{"compound": "KNa3InGa3BiSb15", "space_group": "Pm, #6", "system": "temperature: 600, bands: hse06, carriers: electrons, doping: 19", "method": "AMSET without the carriers' screening of phonons (r²SCAN's bands fitted to HSE06's, with spin-orbit coupling)", "Fröhlich scattering fraction for electrons in the impurity-free crystal at 600 K [%]": 78, "electron conductivity σ_n at 600 K (10¹⁹ electrons/cm³, AMSET) [S/cm]": 89, "AMSET thermopower at n = 10¹⁹ cm⁻³ and T = 600 K [μV/K]": -382}
{"compound": "calcium aluminum phosphide Ca3Al2P4", "space_group": "C2/c, #15", "method": "AMSET without the carriers' screening of phonons (r²SCAN's bands fitted to HSE06's, with spin-orbit coupling)", "Fröhlich scattering fraction for electrons in the impurity-free crystal at 600 K [%]": 97, "best-to-worst-axis S²σ ratio at 600 K from AMSET, at the electron concentration that maximizes the best-axis S²σ": 2.5, "(S²σ)_max along the best-performing axis (n-type, T = 600 K, AMSET) [μW/(cm K²)]": 9.7, "electron conductivity σ_n at 600 K (10¹⁹ electrons/cm³, AMSET) [S/cm]": 15, "electron mobility at n = 10¹⁹ cm⁻³ and 600 K (AMSET) [cm² V⁻¹ s⁻¹]": 9}